crystal, symmetry, method, result
TlKCs2F6, Fm-3m, DFT-HSE06, cell volume (Z = 4) 850.8 Å³
NaCrO3, C2/c, DFT-PBE, unit-cell volume 560.4 Å³; number of atoms in the cell 40
SnWS4, P2/m, rev-vdW-DF2, conventional cell volume 126.3 Å³; number of atoms in the cell 6
Ru5Pt4, I4/mmm, DFT-r2SCAN, unit cell volume (Z = 2) 258.2 Å³
RhAsSe, P2_13, DFT-r2SCAN, volume of the conventional unit cell (Z = 4) 212.7 Å³; volume per atom 17.72 Å³
SnCsO6I, P312, PBE0+SOC, unit cell volume (Z = 1) 166.1 Å³; volume per atom 18.45 Å³
indium monotelluride, Fm-3m, DFT-r2SCAN, volume of the unit cell 241.7 Å³; number of atoms in the cell 8
bismuth scandate, R3c, MACE-MPA-0 (machine-learned potential), "unit cell volume (hexagonal axes, 30 atoms) 427.5 Å³"
fluorite calcium fluoride, -, PET-MAD-S 1.6 (machine-learned potential), unit cell volume (12 atoms) 162.0 Å³; volume per atom 13.50 Å³
tetradymite-type Sb2SeTe2, -, PET-OMat-S+D3(BJ) (machine-learned potential), volume of the conventional unit cell (hexagonal axes) 450.5 Å³; number of atoms in the cell 15
Al6As5Se, C2/m, SOGGA, cell volume 433.1 Å³; number of formula units Z 2
ErCuW2O8, P2/c, DFT-r2SCAN, unit cell volume (Z = 2) 288.5 Å³
CoPd3, Pmmn, EAM (force field), unit cell volume (8 atoms) 112.2 Å³
Pt3SnSe8, C2/m, r²SCAN+D3(BJ), conventional cell volume (24 atoms) 544.6 Å³
3R-copper scandium oxide, -, SevenNet-l3i5 (machine-learned potential), "conventional cell volume (hexagonal axes, Z = 3) 156.5 Å³"
NaKCd2As2, P4mm, DFT-PBEsol, volume of the unit cell 151.6 Å³; number of atoms in the cell 6
BiSc6Sb3Te2, C2, DFT-PBEsol, unit cell volume (24 atoms) 594.7 Å³; volume per atom 24.78 Å³
Hg2ZnS3, Cc, Stillinger-Weber (force field), unit cell volume 557.4 Å³; number of atoms in the cell 24; volume per atom 23.23 Å³
tungsten ditelluride, R3m, r²SCAN+rVV10, "unit cell volume (hexagonal axes, 9 atoms) 234.4 Å³"
ScYN2, P4/mmm, PET-MAD-S 1.6 (machine-learned potential), unit cell volume (4 atoms) 52.58 Å³; volume per atom 13.15 Å³
W2Ti2KN5, R-3m, DFT-r2SCAN, "cell volume V (hexagonal axes, 30 atoms) 321.9 Å³"
Ga4PAs3, Pmm2, MACE-MPA-0 (machine-learned potential), unit cell volume (8 atoms) 183.1 Å³
Ir5RhSc6, Cmmm, DFT-r2SCAN, volume of the conventional unit cell (24 atoms) 397.4 Å³
RuCo2Si2, I4/mmm, mBEEF, unit cell volume 118.1 Å³; number of atoms in the cell 10
TaNb3CN3, Pmm2, DFT-PBE, volume of the conventional unit cell 87.32 Å³; number of formula units Z 1
In4CuIr3La2, P-4m2, DFT-PBEsol, cell volume 213.4 Å³; number of atoms in the cell 10; volume per atom 21.34 Å³
AlCoNi, F-43m, PET-OMat-S (machine-learned potential), volume of the unit cell (Z = 4) 163.7 Å³
barium thiosilicate, Ama2, PET-OMat-S (machine-learned potential), volume of the unit cell 820.1 Å³; number of atoms in the cell 28
AlCo2Si2, P-3m1, DFT-PBE, conventional cell volume (5 atoms) 61.95 Å³; volume per atom 12.39 Å³
Rb2TcBr6, Fm-3m, r²SCAN+rVV10, unit cell volume (36 atoms) 1128 Å³
HgZnS2, R3m, PBE+D3(BJ)+U, "unit-cell volume (hexagonal axes, 12 atoms) 266.9 Å³; volume per atom 22.24 Å³"
CrB-type CaSi, Cmcm, DFT-PBEsol, cell volume (Z = 4) 185.2 Å³